Calculated properties

VCo₃Zn₂ in P4/mmm by PBEsol (remark: without LO-TO splitting) -> highest Γ-point phonon frequency 298 cm-1
CaZn2P2 in P-3m1 by r2SCAN (remark: without LO-TO splitting) -> highest Γ-point phonon frequency 303 cm-1
HfZrO4 in Cmmm by PBE0 (remark: without LO-TO splitting) -> highest Γ-point phonon frequency 796 cm-1
Zn₃SiAl in P6₃mc by PBEsol (remark: without LO-TO splitting) -> highest Γ-point phonon frequency 264 cm-1